Simulation summary

formula	symmetry	functional	remark	result
Ru2TiV	Fm-3m, #225	r2SCAN	-	reflectivity at 450 nm 64 %; reflectivity at 550 nm 64 %; reflectivity at 633 nm 61 %; reflectivity at 650 nm 60 %
K2HgPbO4	P2/m	EV93	doubtful	mean electronic dielectric constant ε∞ 4.571; n_avg (long-wavelength limit, mean over directions) 2.138